Simulation summary

PET-MAD-S 1.6 (machine-learned potential) predicts that SrCa₃S₄ (No. 221) has an energy of mixing from SrS and CaS in the Fm-3m structure of 24.07 meV/atom.